Formula; Space group; Theory; Remark; Magnetic moment [μB/formula unit]
sulvanite Cu3NbTe4; P-43m; DFT (r2SCAN); -; 0.00
AlO(OH); P21; r2SCAN+rVV10; -; 0.00
GdHf₇HO₁₅; P1, No. 1; DFT (r2SCAN); the magnetic order is undecided; 7.00
TiMo₄B₁₅; P6̄2m, No. 189; DFT (PBE); -; 0.00
AgHg₂AlTe₄; Pc, No. 7; r2SCAN+rVV10; -; 0.00
CoFe₂Si; Fm3̄m, No. 225; DFT (r2SCAN); -; 6.51
LaFeGe; P1̄, No. 2; DFT (r2SCAN); -; 0.00
Sc₃Pt₅; P6₃/mmc, No. 194; DFT (PBE); -; 0.00
D022 VPd₃; I4/mmm, No. 139; DFT (PBEsol); -; 0.34
L11 AgSbTe₂; -; r2SCAN+rVV10; -; 0.00
AgSbF₆; R3̄, No. 148; DFT (r2SCAN); -; 0.00
Li₃Y₃P₄; R3̄m, No. 166; DFT (r2SCAN); -; 0.00
MgNi₂V₂O₈; P2₁/c, No. 14; DFT (r2SCAN); another spin order may be lower; 4.00
V2WFe4Ga; Pmmm; DFT (r2SCAN); "doubtful; another spin order may be lower"; 6.28
V-phase Ti₄Ni₄Si₇; -; DFT (r2SCAN); -; 0.00
CuNiSc₄S₈; F4̄3m, No. 216; DFT (r2SCAN); the magnetic order is undecided; 1.50
A15 Nb₃Os; -; DFT (PBE); -; 0.00
K₃GePo₃; C2/c, No. 15; r2SCAN+rVV10; -; 0.00
Cs₄AgCd₃F₁₂; I4/mmm, No. 139; DFT (r2SCAN); -; 0.00
Zr₂PtCu; Fm3̄m, No. 225; DFT (r2SCAN); -; 0.00
BaMg₅Tl₂; Immm, No. 71; DFT (r2SCAN); -; 0.00
PdGe2Se2; R-3; r2SCAN+rVV10; -; 0.00
Tl3Cu2CdF9; C2; r2SCAN+U; -; 0.00
AgBiSn₂Se₄; Cm, No. 8; HSEsol; -; 0.00